1. CuCdVO<sub>4</sub> (#63), (010)-oriented surface, terminated by 2 O over Cu, from the bulk band edges: HSE06 valence band maximum below the vacuum level 6.4 eV
2. SrGa<sub>2</sub>Sb<sub>2</sub>O<sub>7</sub> (#155), (0001)-oriented surface, terminated by a half layer of Sr over 3 O, from the bulk band edges: HSE06 valence band maximum below the vacuum level 5.2 eV
3. BiCo<sub>2</sub>BP<sub>2</sub>O<sub>10</sub> (#11), (100)-oriented surface, terminated by B (out of BO<sub>2</sub>) over 2 O, 2 O (out of BO<sub>2</sub>) and O, from the bulk band edges: r2SCAN+U valence band maximum below the vacuum level 6.9 eV
4. ordered Cd<sub>0.5</sub>Zn<sub>0.5</sub>SnAs<sub>2</sub> (#82), (110)-oriented surface, terminated by ZnSnAs<sub>2</sub> over As, from the bulk band edges: r2SCAN+rVV10 valence band maximum below the vacuum level 5.1 eV
5. RuGa3 (P42/mnm), (001) surface, ending in half a plane of Ga over RuGa, from the bulk band edges: HSE06 valence band maximum below the vacuum level 4.5 eV
6. Cu<sub>3</sub>TaTe<sub>2</sub>Se<sub>2</sub> (#216), (100)-oriented surface: r2SCAN+rVV10 valence band maximum below the vacuum level 4.6 eV
7. RbTlAu<sub>2</sub>I<sub>4</sub> (#23), (010)-oriented surface, film thickness 12.8 Å: HSE06 valence band maximum below the vacuum level 6.4 eV
8. CaZnO<sub>2</sub> (#152), (10-10)-oriented surface, film thickness 11.0 Å: EV93 valence band maximum below the vacuum level 4.3 eV
9. ordered Mg<sub>0.25</sub>Cd<sub>0.75</sub>Te (#215), (210)-oriented surface, terminated by Cd (out of MgCd) over a half layer of Te, a half layer of Cd and 2 Te, from the bulk band edges: r2SCAN+rVV10 valence band maximum below the vacuum level 5.5 eV
10. FeAsO<sub>4</sub> (#31), (100)-oriented surface, film thickness 11.6 Å: HSE06 (remark: not the ground state) valence band maximum below the vacuum level 8.9 eV
11. K<sub>2</sub>PaF<sub>7</sub> (#15), (20-1)-oriented surface, terminated by a half layer of F over F, from the bulk band edges: r2SCAN valence band maximum below the vacuum level 8.7 eV
12. K<sub>2</sub>PO<sub>3</sub>F (#62), (101)-oriented surface, terminated by 2 O over K, from the bulk band edges: HSE06 valence band maximum below the vacuum level 6.7 eV
13. Mg<sub>4</sub>TiN<sub>4</sub> (#2), (-221)-oriented surface, terminated by MgN (out of Mg<sub>4</sub>TiN<sub>4</sub>) over Mg<sub>3</sub>TiN<sub>3</sub> (out of Mg<sub>4</sub>TiN<sub>4</sub>) and Mg<sub>4</sub>TiN<sub>4</sub>, from the bulk band edges: HSE06 valence band maximum below the vacuum level 5.1 eV
14. ordered In<sub>0.875</sub>Ga<sub>0.125</sub>Se, neutral Se vacancy (site 1 of 4) in a sheet, 32-atom supercell: r2SCAN (remark: doubtful) valence band maximum below the vacuum level 5.5 eV
15. CaGa<sub>2</sub>SnAs<sub>4</sub> (#121), (103)-oriented surface: r2SCAN+rVV10 valence band maximum below the vacuum level 4.6 eV
16. IrSb<sub>2</sub> (#14), (001)-oriented surface, terminated by Sb over Sb and Ir, from the bulk band edges: r2SCAN valence band maximum below the vacuum level 4.8 eV
17. spinel ZnAl<sub>2</sub>S<sub>4</sub>, (111)-oriented surface, terminated by a half layer of Al over S, from the bulk band edges: HSE06 valence band maximum below the vacuum level 7.9 eV
18. AlAsSiS, sheet: PBEsol (remark: doubtful) valence band maximum below the vacuum level 5.6 eV
19. PbBi<sub>4</sub>Ta<sub>2</sub>O<sub>11</sub>Te (#26), (100)-oriented surface: r2SCAN valence band maximum below the vacuum level 5.5 eV
20. Cu<sub>3</sub>V<sub>2</sub>O<sub>9</sub>(O<sub>2</sub>) (#12), (001)-oriented surface, terminated by a half layer of O over O, 3 Cu, O, O, 2 O, V and O, from the bulk band edges: HSE06 valence band maximum below the vacuum level 7.5 eV
21. SrCoRuO6 (P312), (11-22) surface, ending in O over 2 O, from the bulk band edges: HSE06 valence band maximum below the vacuum level 7.1 eV
22. Al<sub>2</sub>B<sub>2</sub>P<sub>3</sub>As (#156), (11-20)-oriented surface, film thickness 7.0 Å: PBEsol+D3 valence band maximum below the vacuum level 5.2 eV
23. Bi<sub>2</sub>O<sub>3</sub> (#60), (010)-oriented surface, film thickness 5.2 Å: HSE06 valence band maximum below the vacuum level 5.7 eV
24. BeGeAs2 (I-42d), (110) surface: r2SCAN+rVV10 valence band maximum below the vacuum level 5.3 eV
25. In<sub>2</sub>AlN<sub>3</sub> (#36), (110)-oriented surface, terminated by InAlN over N, from the bulk band edges: HSE06 valence band maximum below the vacuum level 6.1 eV
26. aphthitalite (K<sub>1.5</sub>Na<sub>0.5</sub>SO<sub>4</sub>), (10-10)-oriented surface, terminated by a half layer of KNa over 2 O, from the bulk band edges: HSE06 valence band maximum below the vacuum level 6.2 eV
27. NaNbS<sub>2</sub> (#194), (10-14)-oriented surface, terminated by S over S and Na<sub>2</sub>Nb<sub>2</sub>, from the bulk band edges: r2SCAN valence band maximum below the vacuum level 3.6 eV
28. Cu<sub>2</sub>CoBr<sub>4</sub> (#121), (101)-oriented surface, film thickness 14.8 Å: r2SCAN valence band maximum below the vacuum level 5.7 eV
29. Bi3O2Se3 (I4/mmm), (101) surface, ending in Bi over O, Se and Bi, from the bulk band edges: r2SCAN+rVV10 valence band maximum below the vacuum level 4.5 eV
30. brannerite-type CuV<sub>2</sub>O<sub>6</sub> (#12), (010)-oriented surface, terminated by CuV<sub>2</sub>O<sub>6</sub> over CuV<sub>2</sub>O<sub>6</sub>, from the bulk band edges: r2SCAN valence band maximum below the vacuum level 7.1 eV
31. double perovskite LiLa<sub>2</sub>OsO<sub>6</sub>, (010)-oriented surface, terminated by O over O, from the bulk band edges: HSE06 valence band maximum below the vacuum level 5.9 eV
32. Cs<sub>3</sub>Nb<sub>2</sub>Br<sub>9</sub> (#194), (10-10)-oriented surface, terminated by Br over a half layer of Cs and 4 Br, from the bulk band edges: r2SCAN+rVV10 valence band maximum below the vacuum level 4.4 eV